Computed values

According to SOGGA11, intermetallic RuRhZnSn in No. 216 has a cell volume of 248.0 Å³, a number of atoms in the cell of 16 and a volume per atom of 15.50 Å³.
According to optB88-vdW, zirconium sulfide (ZrS2) in No. 166 has a conventional cell volume (hexagonal axes, Z = 3) of 210.5 Å³.
According to GGA-PBEsol, intermetallic LuZrZn6 in No. 187 has a unit cell volume (8 atoms) of 129.6 Å³ and a volume per atom of 16.20 Å³.
At the rev-vdW-DF2 level, ordered Sn0.25Ge0.75Se in No. 6 shows a unit cell volume (8 atoms) of 196.3 Å³.
At the GGA-PBE level, intermetallic Nb4Ni5Ga4 in No. 215 shows a unit cell volume (13 atoms) of 197.5 Å³.
At the r2SCAN+rVV10 level, tantalum telluride (TaTe4) in No. 124 shows a conventional cell volume (10 atoms) of 294.4 Å³ and a volume per atom of 29.44 Å³.
At the PET-OMat-S (machine-learned potential) level, intermetallic YbAgIn2 in No. 63 shows a cell volume V (Z = 4) of 372.2 Å³.
According to r2SCAN+U, cesium manganese sulfide (Cs2Mn3S4) in No. 72 has a conventional cell volume of 986.4 Å³, a number of atoms in the cell of 36 and a volume per atom of 27.40 Å³.